formula & symmetry & measured & theory & remark & E_form [eV/atom] \\
\hline
zincblende AlAs & - & formation enthalpy = -116.3 kJ/mol, or -0.6027 eV/atom (298.15 K) & PBE & - & -0.50 \\
2H-BaNiO3 & P63/mmc & - & r²SCAN & - & -1.96 \\
SrRa2I6 & Immm, #71 & - & r²SCAN & - & -2.00 \\
VTaC & P3m1, #156 & - & optB86b-vdW & - & -0.54 \\
CuBa2H6 & Fm-3m, #225 & - & r²SCAN & - & -0.38 \\
Ru3Lu2Si5 & Ibam, #72 & - & r²SCAN & - & -0.85 \\
HfMoC & P3m1 & - & PBE & doubtful: it includes the strain energy of another functional's geometry & -0.45 \\
YZnON & P3m1 & - & r²SCAN & - & -1.91 \\
SnInAu & P4/nmm, #129 & - & PBEsol & - & -0.21 \\
MnCa2O4 & Cmce, #64 & - & r²SCAN & - & -2.82 \\
Sn3IrRh2Gd3 & P-62m, #189 & - & r²SCAN & - & -0.89 \\
LaAgBi2 & P4/nmm & - & r2SCAN+rVV10 & - & -0.70 \\
Fe2Ba3PoO5 & P4/mmm, #123 & - & r²SCAN & - & -2.22 \\
UNiBa2O6 & Fm-3m, #225 & - & r2SCAN+U & - & -3.03 \\
Nd2O2Te & I4/mmm, #139 & - & r²SCAN & - & -3.19 \\
NiLaNH & P4_2/mmc, #131 & - & r²SCAN & - & -0.79 \\